DFT results

We ran r2SCAN with HSE06 band edges on a S-on-F substitution in potassium hexafluoroarsenate (KAsF6) (R-3m, no. 166) (in the growth that favours it most) (remark: further charges may be stable) and found that its formation energy in the +3 charge state with the Fermi level at the valence band maximum is -4.75 eV, its formation energy in the +2 charge state with the Fermi level at the valence band maximum is -3.08 eV, its formation energy in the 0 charge state with the Fermi level at the valence band maximum is 2.21 eV and its formation energy in the -1 charge state with the Fermi level at the valence band maximum is 7.98 eV.
When antisite La on the Cu sublattice in CuLa3SiS7 (P63, no. 173) (in the growth that favours it most) is calculated with r2SCAN with HSE06 band edges (remark: further charges may be stable), the formation energy in the +2 charge state with the Fermi level at the valence band maximum is -0.67 eV.
We ran r2SCAN with HSE06 band edges on a P-on-Si substitution in Al2Ca3Si3O12 (Ia-3d, no. 230) (in the growth that favours it most) and found that its formation energy in the +1 charge state with the Fermi level at the valence band maximum is -3.43 eV and its formation energy in the -1 charge state with the Fermi level at the valence band maximum is 8.74 eV.
We ran r2SCAN with HSE06 band edges on an O vacancy in MoPr2B2O9 (P-1, no. 2) (site 2i at 0.36 0.06 0.38, in the growth that favours it most) (remark: further charges may be stable) and found that its formation energy in the +2 charge state with the Fermi level at the valence band maximum is -2.54 eV, its formation energy in the +1 charge state with the Fermi level at the valence band maximum is -0.57 eV and its formation energy in the 0 charge state with the Fermi level at the valence band maximum is 2.77 eV.
We ran r2SCAN with HSE06 band edges on an O interstitial in dysprosium iodate (Dy(IO3)3) (P21/c, no. 14) (in equilibrium with the phases into which the crystal would decompose) and found that its formation energy in the 0 charge state with the Fermi level at the valence band maximum is 1.74 eV and its formation energy in the -1 charge state with the Fermi level at the valence band maximum is 4.16 eV.
We ran r2SCAN+rVV10 with HSE06 band edges on a Ni-on-Al substitution in AlSr2GeP (P21/m, no. 11) (in the growth that favours it most) and found that its formation energy in the +1 charge state with the Fermi level at the valence band maximum is 2.35 eV, its formation energy in the 0 charge state with the Fermi level at the valence band maximum is 2.42 eV, its formation energy in the -1 charge state with the Fermi level at the valence band maximum is 2.79 eV, its formation energy in the -2 charge state with the Fermi level at the valence band maximum is 3.58 eV and its formation energy in the -3 charge state with the Fermi level at the valence band maximum is 4.71 eV.
When a H vacancy in C4H5N9Zn (P21/c, no. 14) (site 4e at 0.15 0.63 0.75, in equilibrium with the phases into which the crystal would decompose) is calculated with r2SCAN+rVV10 with HSE06 band edges, the formation energy in the +1 charge state with the Fermi level at the valence band maximum is -1.10 eV, the formation energy in the 0 charge state with the Fermi level at the valence band maximum is 0.94 eV and the formation energy in the -1 charge state with the Fermi level at the valence band maximum is 5.09 eV.
When an O interstitial in ordered Hf0.5Ti0.5O2 (I41/a, no. 88) (in the growth that favours it most) is calculated with r2SCAN with HSE06 band edges, the formation energy in the +2 charge state with the Fermi level at the valence band maximum is 1.05 eV, the formation energy in the +1 charge state with the Fermi level at the valence band maximum is 1.85 eV, the formation energy in the 0 charge state with the Fermi level at the valence band maximum is 2.64 eV, the formation energy in the -1 charge state with the Fermi level at the valence band maximum is 5.21 eV and the formation energy in the -2 charge state with the Fermi level at the valence band maximum is 7.28 eV.
When S on Se's site in Ga2TeSe4 (I4/m) (in the growth that favours it most) is calculated with r2SCAN+rVV10 with HSE06 band edges, the formation energy in the 0 charge state with the Fermi level at the valence band maximum is 0.11 eV.
When antisite Be on the Si sublattice in CdBeSi2P4 (I-4, no. 82) (site 2b at 0 0 0.5, in the growth that favours it most) is calculated with r2SCAN with HSE06 band edges (remark: further charges may be stable), the formation energy in the 0 charge state with the Fermi level at the valence band maximum is 2.31 eV, the formation energy in the -1 charge state with the Fermi level at the valence band maximum is 2.56 eV and the formation energy in the -2 charge state with the Fermi level at the valence band maximum is 3.15 eV.
We ran r2SCAN with HSE06 band edges on the Ag interstitial in tetragonal zirconia (in the growth that favours it most) (remark: further charges may be stable) and found that its formation energy in the +2 charge state with the Fermi level at the valence band maximum is 0.52 eV, its formation energy in the +1 charge state with the Fermi level at the valence band maximum is 2.04 eV, its formation energy in the 0 charge state with the Fermi level at the valence band maximum is 7.26 eV and its formation energy in the -1 charge state with the Fermi level at the valence band maximum is 12.16 eV.
We ran r2SCAN+rVV10 with HSE06 band edges on antisite Ga on the Cu sublattice in GaCuTeSe (Cc, no. 9) (in the growth that favours it most) (remark: further charges may be stable) and found that its formation energy in the +2 charge state with the Fermi level at the valence band maximum is 0.03 eV and its formation energy in the 0 charge state with the Fermi level at the valence band maximum is 1.72 eV.